[r2SCAN meta-GGA] Ni5 Si1 (P-62m, hexagonal): volume of the conventional unit cell = 62.46 Å³, number of atoms in the cell = 6
[DFT (PBEsol)] Ac2 H4 Se1 (R-3m, rhombohedral): volume of the conventional unit cell (hexagonal axes) = 350.0 Å³, number of formula units Z = 3